First-principles data

crystal, space group, method, result
rhabdophane-type neodymium orthophosphate, -, DFT (r2SCAN), nearest neighbours (P–O) 1.54 Å; nearest neighbours (Nd–O) 2.42 Å
Cs4 F10 W1, I4, DFT (r2SCAN), nearest neighbours (W–F) 1.94 Å; nearest neighbours (Cs–F) 2.77 Å
Zn2VO4(OH), Pnma, DFT (r2SCAN), nearest neighbours (O–H) 0.97 Å; nearest neighbours (V–O) 1.65 Å; nearest neighbours (Zn–O) 1.94 Å
Fe3Ge, Pmmn, DFT (r2SCAN), nearest neighbours (Fe–Fe) 2.44 Å; nearest neighbours (Fe–Ge) 2.53 Å
Cl3 K1 Tl2, Immm, r2SCAN+rVV10, nearest neighbours (K–Cl) 3.09 Å; nearest neighbours (Tl–Cl) 3.16 Å
Lu1 Pd2 Si1, Pnma, DFT (r2SCAN), nearest neighbours (Pd–Si) 2.46 Å; nearest neighbours (Lu–Si) 2.90 Å
Sc3Zr2In4, C2/m, DFT (r2SCAN), nearest neighbours (Sc–In) 3.02 Å; nearest neighbours (Zr–In) 3.07 Å
Zr2Co2In, Cmmm, DFT (r2SCAN), nearest neighbours (Co–Co) 2.41 Å; nearest neighbours (Zr–Co) 2.68 Å; nearest neighbours (Co–In) 2.71 Å
Am1 Ba1 Hf1 O6 Sr1, P-1, DFT (r2SCAN), nearest neighbours (Hf–O) 2.07 Å; nearest neighbours (Am–O) 2.17 Å; nearest neighbours (Sr–O) 2.55 Å; nearest neighbours (Ba–O) 2.69 Å
Ge4 Ir1 Pt1, I41/amd, DFT (r2SCAN), nearest neighbours (Ir–Ge) 2.56 Å; nearest neighbours (Pt–Ge) 2.60 Å
β-YF3-type samarium(III) fluoride, -, DFT (r2SCAN), nearest neighbours (Sm–F) 2.35 Å
YAu4Ga2Al, R-3m, DFT (r2SCAN), nearest neighbours (Au–Ga) 2.57 Å; nearest neighbours (Au–Al) 2.65 Å; nearest neighbours (Y–Au) 3.08 Å
In11 Mg1, P4/mmm, DFT (r2SCAN), nearest neighbours (In–In) 3.18 Å; nearest neighbours (Mg–In) 3.18 Å
CsSbTeO6, P312, DFT (r2SCAN), nearest neighbours (Te–O) 1.94 Å; nearest neighbours (Sb–O) 2.00 Å; nearest neighbours (Cs–O) 3.08 Å
Ag6 Al1 Zn1, P-6m2, DFT (r2SCAN), nearest neighbours (Ag–Ag) 2.82 Å; nearest neighbours (Ag–Al) 2.85 Å; nearest neighbours (Ag–Zn) 2.85 Å
Ge2 Pd2 Sr1, I4/mmm, DFT (r2SCAN), nearest neighbours (Pd–Ge) 2.52 Å; nearest neighbours (Sr–Pd) 3.38 Å
Cu2 Hf2 In2 Ni1 Pd1, P-4m2, DFT (r2SCAN), nearest neighbours (Hf–Cu) 2.72 Å; nearest neighbours (Hf–Ni) 2.72 Å; nearest neighbours (Cu–In) 2.74 Å; nearest neighbours (Ni–In) 2.74 Å; nearest neighbours (Pd–In) 2.78 Å
Nb1 Ni1 Pt2, Pmmn, DFT (r2SCAN), nearest neighbours (Nb–Pt) 2.67 Å; nearest neighbours (Nb–Ni) 2.70 Å
C1 Co1 Tb1, P42/mmc, DFT (r2SCAN), nearest neighbours (Co–C) 1.82 Å; nearest neighbours (Tb–C) 2.52 Å
Au1 Mg8 Sn2, Immm, DFT (r2SCAN), nearest neighbours (Mg–Au) 2.65 Å; nearest neighbours (Mg–Sn) 3.01 Å; nearest neighbours (Mg–Mg) 3.07 Å
Bi1 Ir1 O6 Sr2, P21/c, DFT (r2SCAN), nearest neighbours (Ir–O) 1.95 Å; nearest neighbours (Bi–O) 2.30 Å; nearest neighbours (Sr–O) 2.51 Å
Cd2 Cs2 S1 Se2, C2/m, r2SCAN+rVV10, nearest neighbours (Cd–S) 2.47 Å; nearest neighbours (Cd–Se) 2.69 Å; nearest neighbours (Cs–S) 3.38 Å
Y3Zn4Ga2, C2/m, DFT (r2SCAN), nearest neighbours (Zn–Zn) 2.49 Å; nearest neighbours (Zn–Ga) 2.53 Å; nearest neighbours (Y–Zn) 3.07 Å; nearest neighbours (Y–Ga) 3.09 Å
Ga1 Nb1 V4, Cmmm, DFT (r2SCAN), nearest neighbours (V–V) 2.57 Å; nearest neighbours (Nb–V) 2.69 Å; nearest neighbours (V–Ga) 2.71 Å
Cr1 Ru5 Si4, P4/mmm, DFT (r2SCAN), nearest neighbours (Ru–Si) 2.45 Å; nearest neighbours (Cr–Ru) 2.66 Å
Cu1 Ge2 La2 Rh1, P-6m2, DFT (r2SCAN), nearest neighbours (Cu–Ge) 2.45 Å; nearest neighbours (Rh–Ge) 2.45 Å; nearest neighbours (La–Rh) 3.24 Å
Ce2 Fe12 P7, P-6, DFT (r2SCAN), nearest neighbours (Fe–P) 2.16 Å; nearest neighbours (Ce–P) 2.88 Å
ordered Mg0.5Hg0.5Cl2, C2/m, r2SCAN+rVV10, nearest neighbours (Mg–Cl) 2.52 Å; nearest neighbours (Hg–Cl) 2.65 Å
quadruple perovskite strontium copper titanate, -, r2SCAN+U, nearest neighbours (Ti–O) 1.97 Å; nearest neighbours (Cu–O) 1.98 Å; nearest neighbours (Sr–O) 2.64 Å
Ru1 Se1 Sn1, P21/c, DFT (r2SCAN), nearest neighbours (Ru–Se) 2.41 Å; nearest neighbours (Sn–Ru) 2.68 Å
Al20 Cr2 U1, Fd-3m, DFT (r2SCAN), nearest neighbours (Cr–Al) 2.54 Å; nearest neighbours (Al–Al) 2.68 Å; nearest neighbours (U–Al) 3.10 Å
Cl1 Hg1 Se1, P-1, r2SCAN+rVV10, nearest neighbours (Se–Se) 2.38 Å; nearest neighbours (Hg–Cl) 2.50 Å